Simulation summary

Crystal & Symmetry & Functional & Result \\
\hline
Ba₂SrO₃ & Immm, No. 71 & GGA-PBEsol & lowest Γ-point phonon frequency excluding acoustic modes (imaginary reported as negative) 72.20 1/cm; mean electronic dielectric constant ε_∞ 4.188; isotropically averaged linear thermal expansion coefficient (TEC) at room temperature 14.52 ppm/K; average Grüneisen parameter at room temperature 1.781; C_p at room temperature 142.62 J/(mol K); standard entropy at 298.15 K 203.16 J/(mol K) \\
Li₆MgSn₂ & Pnnm, No. 58 & r²SCAN & energy above the convex hull 38 meV atom⁻¹; atomisation energy per atom 2.34 eV per atom; N(E_F) 0.11 per eV per atom; γ_bare 2.43 mJ/(mol K²); theoretical density 3.13 g/cm^3; energy of formation including the spin-orbit interaction -0.374 eV per atom \\
EuPdAt₄O₁₂ & C2, No. 5 & r²SCAN & energy above the convex hull 53 meV atom⁻¹; N(E_F) 0.32 per eV per atom; γ_bare 13.7 mJ/(mol K²); theoretical density 8.07 g/cm^3; energy of formation including the spin-orbit interaction -0.656 eV per atom \\
CuMgInF₆ & P4₂nm, No. 102 & r²SCAN & energy above the convex hull 108 meV atom⁻¹; atomisation energy per atom 4.20 eV per atom; N(E_F) 0.10 per eV per atom; γ_bare 2.16 mJ/(mol K²); theoretical density 4.61 g/cm^3 \\